First-principles data

Formula	Symmetry	Functional	Remark	Result
Sc$_2$MgRh$_4$In	P4/mmm, No. 123	r²SCAN	-	volume of the unit cell 127.9 Å³; number of formula units Z 1
In$_3$Ga$_4$P$_6$As	R3m, No. 160	PET-OMat-S (machine-learned potential)	-	volume of the unit cell (hexagonal axes, Z = 3) 993.2 Å³
ZrCu6Al	P4/mmm	MACE-MPA-0 (machine-learned potential)	-	volume of the unit cell 110.1 Å³; number of atoms in the cell 8
InCu7O4	P2/m	PBE	-	volume of the unit cell (12 atoms) 176.8 Å³
Au$_4$Cu$_3$	Immm, No. 71	HSE06	-	volume of the unit cell 213.4 Å³; number of atoms in the cell 14; volume per atom 15.24 Å³
hcp Ni	-	LDA	-	volume of the unit cell (2 atoms) 20.21 Å³
Ga$_5$PAs$_4$	I$\bar{4}$m2, No. 119	PBE	-	volume of the unit cell 462.6 Å³; number of formula units Z 2
ScTiFe$_2$O$_6$	R3, No. 146	MACE-MPA-0 (machine-learned potential)	not the ground state	volume of the unit cell (hexagonal axes, Z = 3) 338.1 Å³
Zr$_2$TiNiSi$_4$	Pm, No. 6	PET-OMAD-S (machine-learned potential)	-	volume of the unit cell 124.5 Å³; number of atoms in the cell 8; volume per atom 15.56 Å³
PdTaNbS6	Cm	rev-vdW-DF2	-	volume of the unit cell 332.1 Å³; number of atoms in the cell 18
InGa$_2$Al$_3$As$_4$Sb$_2$	Cm, No. 8	MACE-MPA-0 (machine-learned potential)	-	volume of the unit cell 636.3 Å³; number of atoms in the cell 24; volume per atom 26.51 Å³
Heusler ScCu2In	Fm-3m	PBEsol	-	volume of the unit cell (16 atoms) 252.1 Å³
AgAlS$_2$O$_8$	C2/m, No. 12	PBEsol	-	volume of the unit cell (24 atoms) 297.2 Å³
Na2ScAsS4	P2/m	r²SCAN	-	volume of the unit cell 160.9 Å³; number of formula units Z 1
Ga$_4$Al$_3$P$_3$Sb$_4$	R3m, No. 160	r²SCAN	-	volume of the unit cell (hexagonal axes) 1061 Å³; number of formula units Z 3
pyrochlore KOs$_2$O$_6$	-	PET-OMAD-S (machine-learned potential)	-	volume of the unit cell (Z = 8) 1028 Å³; volume per atom 14.28 Å³
C54 TiSi$_2$	-	MACE-MPA-0 (machine-learned potential)	-	volume of the unit cell 335.9 Å³; number of atoms in the cell 24
S	C2/m, No. 12	HSE06+D3(BJ)	-	volume of the unit cell 365.6 Å³; number of atoms in the cell 16
Mn$_4$HTe$_2$Br$_3$	P2$_1$, No. 4	r2SCAN+rVV10	-	volume of the unit cell (Z = 2) 522.4 Å³
Ag2MnGeS4	I-42m	PBEsol	not the ground state	volume of the unit cell (16 atoms) 292.3 Å³; volume per atom 18.27 Å³
Fe$_2$Co$_4$GaSi	R$\bar{3}$m, No. 166	r²SCAN	-	volume of the unit cell (hexagonal axes, Z = 3) 268.1 Å³
CsCuO	Cmcm, No. 63	RPBE+D3	-	volume of the unit cell (12 atoms) 341.8 Å³
Hf$_4$PdC$_3$	R$\bar{3}$m, No. 166	r²SCAN	-	volume of the unit cell (hexagonal axes, 24 atoms) 338.9 Å³
PbLa$_3$Pd$_3$AuO$_{10}$	Pm, No. 6	r²SCAN	-	volume of the unit cell (18 atoms) 260.3 Å³